DFT results

When CsZnUSe3 (Cmcm) is calculated with r2SCAN+rVV10, the centre of gravity of the occupied U 5f states with respect to the top of the valence band is -0.45 eV, the n(Se 4p) per atom summed over filled states is 4.8 and the centre of gravity of the occupied Se 4p states with respect to the top of the valence band is -3.77 eV.

When La2MgZnS5 (Cmc21) is calculated with r2SCAN, the centre of gravity of the occupied S 3p states with respect to the top of the valence band is -2.18 eV.

When CsCeCuS3 (Cmcm) is calculated with r2SCAN+rVV10, the centre of gravity of the occupied Cu 3d states with respect to the top of the valence band is -1.81 eV, the n(S 3p) per atom summed over filled states is 4.7 and the centre of gravity of the occupied S 3p states with respect to the top of the valence band is -2.36 eV.

We ran r2SCAN on CaCu2SnS4 (I-42m) and found that its centre of gravity of the occupied S 3p states with respect to the top of the valence band is -3.60 eV.

We ran r2SCAN+rVV10 on Ba2AuPaTe5 (Cmc21) and found that its centre of gravity of the occupied Pa 5f states with respect to the top of the valence band is -1.45 eV, its n(Te 5s) per atom summed over filled states is 1.8, its centre of gravity of the occupied Te 5s states with respect to the top of the valence band is -10.79 eV, its n(Te 5p) per atom summed over filled states is 4.7 and its centre of gravity of the occupied Te 5p states with respect to the top of the valence band is -2.32 eV.

We ran r2SCAN+rVV10 on Tl2CdSnSe4 (I-42m) and found that its centre of gravity of the occupied Sn 5s states with respect to the top of the valence band is -8.26 eV, its n(Sn 5p) per atom summed over filled states is 2.1, its n(Se 4p) per atom summed over filled states is 4.6 and its centre of gravity of the occupied Se 4p states with respect to the top of the valence band is -2.39 eV.

When Cs2SiTeSe2 (C2/m) is calculated with r2SCAN+rVV10, the centre of gravity of the occupied Te 5p states with respect to the top of the valence band is -0.98 eV, the n(Se 4p) per atom summed over filled states is 4.8 and the centre of gravity of the occupied Se 4p states with respect to the top of the valence band is -2.07 eV.

We ran r2SCAN+rVV10 on Cs2GeCl6 (Fm-3m) and found that its centre of gravity of the occupied Cl 3p states with respect to the top of the valence band is -1.30 eV.

When La2NiGaSe5 (Cmc21) is calculated with r2SCAN, the centre of gravity of the occupied Ga 4s states with respect to the top of the valence band is -7.68 eV, the n(Ga 4p) per atom summed over filled states is 1.7, the n(Se 4p) per atom summed over filled states is 4.6 and the centre of gravity of the occupied Se 4p states with respect to the top of the valence band is -2.96 eV.